Q: What does r2SCAN shifted to the HSE06 gap give for Gd3YO6 (Cmc2_1, No. 36)?
A: The n (E ∥ a, λ = 589 nm) is 2.02, the index of refraction along b at a wavelength of 589 nm is 2.02 and the n (E ∥ c, λ = 589 nm) is 2.06.

Task: estimate the r2SCAN+rVV10 shifted to the HSE06 gap result for BiClF2 (Cmcm, No. 63).
Answer: n (E ∥ a, λ = 589 nm) 2.11, index of refraction along b at a wavelength of 589 nm 2.36 and n (E ∥ c, λ = 589 nm) 1.92

Task: estimate the r2SCAN+rVV10 shifted to the HSE06 gap result for SrAs2S4 (Cc, No. 9).
Answer: index of refraction along b at a wavelength of 589 nm 2.70, principal refractive index at 589 nm (axis nearly normal to the ab plane) 2.75 and real part of the refractive index at 589 nm with the electric field 6° off the a axis 2.96

Task: estimate the r2SCAN+rVV10 shifted to the HSE06 gap result for RbGeI2Br (Cm, No. 8).
Answer: n (E ∥ c, λ = 589 nm) 2.49, index of refraction for 589 nm light polarized perpendicular to the bc-plane 3.35 and index of refraction along b at a wavelength of 589 nm 3.48

Q: What does r2SCAN+rVV10 shifted to the HSE06 gap give for CsRb2Ge2Br7 (C2/m, No. 12)?
A: The n(589 nm, E ⊥ ab) is 2.27, the n (E ∥ a, λ = 589 nm) is 2.52 and the index of refraction along b at a wavelength of 589 nm is 2.54.

Task: estimate the r2SCAN shifted to the HSE06 gap result for Cs2Pd3(P2O7)2 (Cmc21).
Answer: n (E ∥ a, λ = 589 nm) 1.78, index of refraction along b at a wavelength of 589 nm 1.72 and n (E ∥ c, λ = 589 nm) 1.73

Q: What does r2SCAN+rVV10 shifted to the HSE06 gap give for RbInPu2Br8 (P2/m, No. 10)?
A: The real part of the refractive index at 589 nm with the electric field 32° off the a axis is 1.83, the index of refraction along b at a wavelength of 589 nm is 1.90 and the n (λ = 589 nm, E at 32° to c) is 1.99.

Q: What does r2SCAN+rVV10 shifted to the HSE06 gap give for Tl3RhF7 (P1, No. 1)?
A: The n (λ = 589 nm, E at 27° to c) is 1.34, the index of refraction at 39° to the b-axis for a wavelength of 589 nm is 1.75 and the real part of the refractive index at 589 nm with the electric field 20° off the a axis is 1.87.

Q: What does r2SCAN shifted to the HSE06 gap give for La(SeO3)Cl (Pnma, No. 62)?
A: The n (E ∥ a, λ = 589 nm) is 1.74, the index of refraction along b at a wavelength of 589 nm is 1.79 and the n (E ∥ c, λ = 589 nm) is 1.85.

Task: estimate the r2SCAN+U shifted to the HSE06 gap result for HfMoO4 (C2/m, No. 12).
Answer: real part of the refractive index at 589 nm with the electric field 10° off the a axis 2.25, index of refraction at 29° to the b-axis for a wavelength of 589 nm 2.33 and n (λ = 589 nm, E at 31° to c) 2.55

Q: What does r2SCAN shifted to the HSE06 gap give for K3HSe2O8 (C2/c, No. 15)?
A: The refractive index nearly perpendicular to (100) at a wavelength of 589 nm is 1.59, the n (λ = 589 nm, E at 4° to c) is 1.63 and the index of refraction along b at a wavelength of 589 nm is 1.65.

Q: What does r2SCAN+rVV10 shifted to the HSE06 gap give for RbPrHgTe3 (Cmcm)?
A: The n (E ∥ a, λ = 589 nm) is 3.38, the index of refraction along b at a wavelength of 589 nm is 2.99 and the n (E ∥ c, λ = 589 nm) is 3.35.

Q: What does r2SCAN+U shifted to the HSE06 gap give for Fr2Cu3NiF10 (P-1, No. 2)?
A: The index of refraction at 29° to the b-axis for a wavelength of 589 nm is 1.54, the n (λ = 589 nm, E at 31° to c) is 1.58 and the real part of the refractive index at 589 nm with the electric field 57° off the a axis is 1.59.

Task: estimate the r2SCAN+rVV10 shifted to the HSE06 gap result for Ge3TeSe2 (Cmc21).
Answer: n (E ∥ a, λ = 589 nm) 3.40, index of refraction along b at a wavelength of 589 nm 3.23 and n (E ∥ c, λ = 589 nm) 7.98

Q: What does r2SCAN shifted to the HSE06 gap give for PbNp2O8 (C2/m, No. 12)?
A: The real part of the refractive index at 589 nm with the electric field 23° off the a axis is 2.39, the n (λ = 589 nm, E at 35° to c) is 2.55 and the index of refraction along b at a wavelength of 589 nm is 3.20.

Q: What does r2SCAN shifted to the HSE06 gap give for CsKZnH4 (Cmcm, No. 63)?
A: The n (E ∥ a, λ = 589 nm) is 1.72, the index of refraction along b at a wavelength of 589 nm is 1.71 and the n (E ∥ c, λ = 589 nm) is 1.74.